Simulation summary

At the DFT-PBEsol level, calcite CaCO3 [R-3c, #167] shows an effective mass of electrons of 1.75 m₀. According to DFT (r2SCAN), Li2CuGeO4 [P4/nmm, #129] has a ΔEf of -1.66 eV atom⁻¹. At the r2SCAN+rVV10 level, Na2UO4 [Cmmm, #65] shows a bulk elastic modulus of 47 GPa. According to r2SCAN+U, CsVF6 [R-3, #148] has a net magnetization of 0.00 μB/atom. At the DFT-PBEsol level, zinc replacing indium in BiInO3 [R32, #155] (x_Zn = 25%) shows an a-axis lattice constant of 5.734 Å, a c-axis length of 14.98 Å, an average distance from the dopant site to its 6 nearest neighbors of 2.192 Å and a change in cell volume per atom of -2.846 %. At the DFT-PBEsol level, ordered AlAs0.5P0.5 [P-4m2, #115] (periodic 4/4 multilayer) shows a ρ_calc of 3.057 g cm⁻³, an average nearest-neighbour interatomic distance of 2.412 Å, an a-axis lattice constant of 3.947 Å, a c-axis length of 22.30 Å, an average distance between P and its 4 nearest neighbours of 2.386 Å and an average distance between As and its 4 nearest neighbours of 2.446 Å. At the DFT-PBE level, PrPt2Si2 [P4/nmm] shows a ρ_calc of 10.71 g cm⁻³, a formation energy with respect to competing phases of -97 meV/atom and a N(EF) of 0.51 per eV per atom. At the DFT-PBE level, InGaPAs [R3m] (remark: doubtful: it includes the strain energy of another functional's geometry) shows a ΔEf of -0.25 eV atom⁻¹.